{"compound": "rhombohedral Br6Cu2Mo", "space_group": "R-3", "method": "PBEsol+SOC", "magnetic moment [μB per formula unit]": 2.00}
{"compound": "monoclinic Ca2GaN4Sb", "space_group": "P2_1", "method": "r²SCAN", "magnetic moment [μB per formula unit]": 0.00}
{"compound": "trigonal GaGe2V", "space_group": "P3m1", "method": "DFT-LDA", "magnetic moment [μB per formula unit]": 0.00}
{"compound": "hexagonal BaGaSn", "space_group": "P-6m2", "method": "r²SCAN", "magnetic moment [μB per formula unit]": 0.00}
{"compound": "KFeI4", "space_group": "P-4", "method": "TASK", "magnetic moment [μB per formula unit]": 0.00}
{"compound": "monoclinic MoP3S2", "space_group": "P2/m", "method": "r²SCAN+rVV10", "magnetic moment [μB per formula unit]": 0.00}
{"compound": "VSCl", "space_group": "C2/m", "method": "r²SCAN+rVV10", "magnetic moment [μB per formula unit]": 2.00}
{"compound": "orthorhombic Ag3Co7", "space_group": "Amm2", "method": "optPBE-vdW", "remark": "another spin order may be lower", "magnetic moment [μB per formula unit]": 11.68}
{"compound": "AlB2P3O12", "space_group": "C2", "method": "r²SCAN", "magnetic moment [μB per formula unit]": 0.00}
{"compound": "rhombohedral Mg13O14", "space_group": "R-3", "method": "r²SCAN", "magnetic moment [μB per formula unit]": 0.00}
{"compound": "tetragonal Ga3LiNa2Te6", "space_group": "I-42d", "method": "r²SCAN+rVV10", "magnetic moment [μB per formula unit]": 0.00}
{"compound": "rhombohedral Al9Sr5", "space_group": "R-3m", "method": "r²SCAN", "magnetic moment [μB per formula unit]": 0.00}
{"compound": "orthorhombic Cs2CuO4V", "space_group": "Cmc2_1", "method": "PBE+U", "magnetic moment [μB per formula unit]": 0.00}
{"compound": "orthorhombic Ge3LaPt5", "space_group": "Cmc2_1", "method": "GGA-PBEsol", "magnetic moment [μB per formula unit]": 0.00}
{"compound": "hexagonal Al12Eu3Rh4", "space_group": "P6_3/mmc", "method": "r²SCAN", "magnetic moment [μB per formula unit]": 21.63}
{"compound": "orthorhombic DyPt2Sb", "space_group": "Pnma", "method": "GGA-PBE", "remark": "4f moments left out", "magnetic moment [μB per formula unit]": 0.00}
{"compound": "Sc2TiZn3", "space_group": "Cmmm", "method": "GGA-PBEsol", "magnetic moment [μB per formula unit]": 0.20}
{"compound": "monoclinic IrO6YZr", "space_group": "Pc", "method": "r²SCAN", "magnetic moment [μB per formula unit]": 0.00}
{"compound": "rhombohedral C2N2NbScZr2", "space_group": "R-3m", "method": "r²SCAN", "magnetic moment [μB per formula unit]": 0.00}
{"compound": "monoclinic F10Fe2MgZn", "space_group": "C2", "method": "GGA-PBEsol", "remark": "not the ground state", "magnetic moment [μB per formula unit]": 10.00}
{"compound": "inverse Heusler CoSiTi2", "method": "WC", "remark": "another spin order may be lower", "magnetic moment [μB per formula unit]": 2.92}
{"compound": "monoclinic O6Ta2V", "space_group": "C2/m", "method": "DFT-LDA", "remark": "other calculations of this phase find no net moment", "magnetic moment [μB per formula unit]": 3.00}
{"compound": "tetragonal Al32Ge4Na5", "space_group": "P-4m2", "method": "r²SCAN+rVV10", "magnetic moment [μB per formula unit]": 0.00}
{"compound": "PdAlSn", "space_group": "F-43m", "method": "r²SCAN", "magnetic moment [μB per formula unit]": 0.00}